{"formula": "Nb₂V₄O₉", "sg": "No. 165", "xc": "DFT (r2SCAN)", "energy lowering from the trial's own spin structure to the most stable one found, whether collinear or non-collinear [meV per magnetic atom]": 0.0, "stabilisation energy of non-collinear magnetic order at fixed crystal structure [meV per magnetic atom]": 0.0, "energy gain of noncollinear order over the lowest collinear state [meV per magnetic atom]": 0.0, "stabilisation energy of non-coplanar magnetic order with respect to the lowest-energy planar or collinear order [meV per magnetic atom]": 0.0, "stabilisation of the most favourable collinear or non-collinear magnetic structure with respect to FM [meV per magnetic atom]": 257, "magnetisation μ₀M with spins free to rotate [T]": 0.00}
{"formula": "MgTi₄V₇O₁₆", "sg": "No. 166", "xc": "r2SCAN+U", "energy lowering from the trial's own spin structure to the most stable one found, whether collinear or non-collinear [meV per magnetic atom]": 6.6, "stabilisation energy of non-collinear magnetic order at fixed crystal structure [meV per magnetic atom]": 16.1, "angle between moments on the nearest non-collinearly aligned neighbours [deg]": 121, "energy gain of noncollinear order over the lowest collinear state [meV per magnetic atom]": 6.6, "stabilisation energy of non-coplanar magnetic order with respect to the lowest-energy planar or collinear order [meV per magnetic atom]": 0.9, "stabilisation of the most favourable collinear or non-collinear magnetic structure with respect to FM [meV per magnetic atom]": 194}
{"formula": "Fe₂O₃", "sg": "No. 12", "xc": "r2SCAN+U", "energy lowering from the trial's own spin structure to the most stable one found, whether collinear or non-collinear [meV per magnetic atom]": 10.0, "stabilisation energy of non-collinear magnetic order at fixed crystal structure [meV per magnetic atom]": 11.9, "angle between moments on the nearest non-collinearly aligned neighbours [deg]": 127, "energy gain of noncollinear order over the lowest collinear state [meV per magnetic atom]": 10.0, "stabilisation energy of non-coplanar magnetic order with respect to the lowest-energy planar or collinear order [meV per magnetic atom]": 0.8, "stabilisation of the most favourable collinear or non-collinear magnetic structure with respect to FM [meV per magnetic atom]": 224}